MgPdPt3 (space group P21/m) by DFT-r2SCAN -> energy above the ground-state hull 71 meV atom⁻¹, cohesive energy 5.00 eV/atom, D(EF) 0.83 per eV per atom, bare Sommerfeld coefficient 9.75 mJ/(mol K²), density ρ 15.56 g cm⁻³, heat of formation with spin-orbit effects included -0.420 eV/atom
NiInNbSe3 (space group P21/m) by DFT-r2SCAN -> energy above the ground-state hull 78 meV atom⁻¹, cohesive energy 4.18 eV/atom, D(EF) 0.13 per eV per atom, bare Sommerfeld coefficient 1.80 mJ/(mol K²), density ρ 6.12 g cm⁻³
AgZn4 (space group Immm) by DFT-r2SCAN -> energy above the ground-state hull 39 meV atom⁻¹, cohesive energy 1.75 eV/atom, D(EF) 0.25 per eV per atom, bare Sommerfeld coefficient 2.90 mJ/(mol K²), density ρ 8.28 g cm⁻³
a-GeTeS (atomic ratio Ge:Te:S = 8:9:83) by r2SCAN+rVV10 (remark: a learned potential made the glass) -> vibrational entropy at 300 K 4.07 k_B per atom, ZPVE 40.3 meV atom⁻¹